[r²SCAN] cubic CaLaCuIn (F-43m): unit cell volume = 430.7 Å³, number of atoms in the cell = 16
[GGA-PBEsol] Sc3HfAl2C2 (P3m1): unit cell volume = 135.4 Å³, number of formula units Z = 1
[GGA-PBEsol] CrPd (P4/mmm): unit cell volume = 26.82 Å³, number of atoms in the cell = 2
[PET-OMAD-S (machine-learned potential)] tetragonal CaMgW2O8 (I-4): volume of the conventional unit cell = 283.5 Å³, number of formula units Z = 2
[OFR2] cubic Ir7Rh (Fm-3m): unit cell volume (Z = 4) = 450.1 Å³
[GGA-PBEsol] antiperovskite tetracobalt nitride: unit-cell volume (5 atoms) = 49.41 Å³
[r2SCAN-L] SbSeI (Pnma): volume of the unit cell (12 atoms) = 407.6 Å³
[SevenNet-l3i5 (machine-learned potential)] tetragonal Ba2Cd2Sb2O (I4/mmm): cell volume V = 416.1 Å³, number of atoms in the cell = 14
[GGA-PBEsol] orthorhombic Pd2PtH2 (C222_1): unit cell volume (Z = 4) = 205.6 Å³
[AM05] hcp cobalt: unit cell volume (2 atoms) = 20.59 Å³
[r²SCAN] Ta4Rh9Pt7 (Pm): unit cell volume = 298.6 Å³, number of atoms in the cell = 20, volume per atom = 14.93 Å³
[r2SCAN+rVV10] rhombohedral Cs3Ce3PaSe8 (R-3m): conventional cell volume (hexagonal axes) = 1654 Å³, number of formula units Z = 3